First-principles data

r2SCAN + SOC run on monoclinic ZrK₂Ge₂O₇ (C2/c), electrons as charge carriers finished: maximum power factor per unit relaxation time (PF/τ) for Seebeck magnitudes ≥ 100 μV/K at 300 K = 2.9 ×10¹⁰ W/(m K² s), maximum power factor per unit relaxation time (PF/τ) for Seebeck magnitudes ≥ 100 μV/K at 600 K = 8.9 ×10¹⁰ W/(m K² s)
r2SCAN run on Ni3B (I-4) finished: 3d-projected electron count per Ni site in the occupied bands = 8.8, normalized first moment of the occupied Ni 3d projected density of states about EF = -2.19 eV, 2p-projected electron count per B site in the occupied bands = 2.8, normalized first moment of the occupied B 2p projected density of states about EF = -4.84 eV
r2SCAN+U run on hexagonal Cr₂CuAgO₄ (P6̄m2) finished: Curie–Weiss θ = -28 K
r2SCAN+rVV10 with HSE06 band edges run on Mg2HgZnSe4 (I-42m), Fe on Mg's site finished: zero-phonon energy for electron capture at a centre of charge +1 = 1.07 eV, E_rel (e⁻ capture at q = +1) = 0.26 eV, mean phonon energy of the q → q − 1 electron-capture transition with q = +1 = 24 meV, lower bound on the Huang–Rhys factor S for electron capture in charge state +1 = 10.9, classical activation energy for non-radiative electron capture by a centre of charge +1 = 0.62 eV, free-to-bound emission peak (radiative electron capture, initial q = +1) = 0.81 eV
r2SCAN+SOC run on Sn5Ge4Si (Imm2), at 2 GPa finished: volume = 27.4 Å3/atom
r2SCAN run on LaCu4P3 (P4/nmm), neutral Cu vacancy, Cu-rich finished: formation energy of the unrelaxed defect = 0.17 eV, Δμ_tot = 0.0 μ_B
r2SCAN+rVV10 run on cubic SrMg(110) deposited on bcc V(110) finished: interface separation energy = 2.21 J/m^2, shortest nearest-neighbor distance across the interface = 2.94 angstrom, work function of SrMg minus that of V = -2.08 eV
r2SCAN+rVV10 run on triclinic C₈H₈BrNO (P1̄) finished: nearest-neighbour bond length d(H–O) = 0.99 angstrom, nearest-neighbour bond length d(C–H) = 1.08 angstrom, nearest-neighbour bond length d(C–N) = 1.29 angstrom, closest C–C contact distance = 1.39 angstrom, nearest-neighbour bond length d(C–Br) = 1.90 angstrom
r2SCAN+rVV10 run on orthorhombic WOF₃ (Cmcm) (remark: without LO-TO splitting) finished: maximum zone-center phonon frequency (no LO-TO splitting) = 871 cm⁻¹
r2SCAN+rVV10 run on tetragonal Mn₅GePo₃ (P4/nmm) finished: volume = 25.9 Å3/atom
HSE06 run on orthorhombic BiCdMgLi₂Sb (Pmm2) finished: lowest Γ-point phonon frequency excluding acoustic modes (imaginary reported as negative) = 49.71 cm⁻¹
r2SCAN run on Sc5Te2 (Cmcm) (remark: metallic, and in good metals electrons carry most of the heat) finished: K/G = 2.14, longitudinal acoustic velocity = 4.80 km s⁻¹, shear wave velocity = 2.57 km s⁻¹, average sound speed v_avg = 2.88 km s⁻¹, θ_Debye = 301 K, minimal lattice thermal conductivity (k_min) = 0.68 W/(m·K)
RPBE run on beta-BeI₂ (remark: it relaxed far from the starting structure) finished: formation enthalpy = -0.58 eV atom⁻¹ [experimental value: BeI2 (phase not stated): formation enthalpy -192.5 kJ/mol (298.15 K)]
r2SCAN run on tetragonal GaCuAc₂O₆ (P4/mmm) finished: TN = 489 K, TMF = 833 K, Curie–Weiss θ = -636 K, magnon bandwidth = 463 meV, maximum magnon velocity = 180 km s⁻¹, minimum spin-wave velocity = 41 km s⁻¹
r2SCAN run on rhombohedral ZnLaAsO (R3̄m) finished: Fröhlich coupling constant α for electrons = 0.690, polaronic binding energy of a conduction electron = 29 meV, e⁻ polaron eff. mass = 0.27 m_0, dimensionless Fröhlich hole–phonon coupling constant = 1.00, binding energy E_pol of a hole polaron = 42 meV, effective mass of the hole polaron = 0.61 m_0
r2SCAN run on GaN, migration of the Ni interstitial, 2+ charge state, unpaired electrons: 2 (remark: this method missed its lab check) finished: ΔEm for migration in the (0 0 1) plane = 1.50 eV
r2SCAN run on tetragonal Ir₉FeZr₂ (P4/mmm) finished: DOS at EF = 0.68 per eV per atom
r2SCAN + SOC run on Ba2BiAlS5 (Pnma) finished: magnitude of the valence-band spin splitting = 0.00 meV, coefficient α of the SOC-induced valence-band spin splitting = 0.00 eV Å, magnitude of the conduction-band spin splitting = 0.00 meV, conduction-band spin-splitting coefficient α = 0.00 eV Å
HSE06 run on orthorhombic AlTlPAs (Pmm2), keeping the InAlPAs lattice finished: calculated bandgap = 0.89 eV
r2SCAN+U+rVV10 run on Ni(NO3)2 (P21/c), (010) surface finished: surface energy σ = 0.39 J/m^2
HSE06 run on tetragonal In₂Zn₂NiPdZr₂ (P4̄m2) finished: lowest Γ-point phonon frequency excluding acoustic modes (imaginary reported as negative) = 53.40 cm⁻¹
TM run on rhombohedral Hf₅N₄ (R3̄m), (101̄1) surface plane, slab thickness = 8.2 Å finished: vacuum work function = 3.93 eV
r2SCAN run on orthorhombic TaZrN₃ (Pnma) finished: formation enthalpy = -1.47 eV atom⁻¹
RPBE run on ThSi2-type BaGe₂ finished: formation enthalpy = -0.49 eV atom⁻¹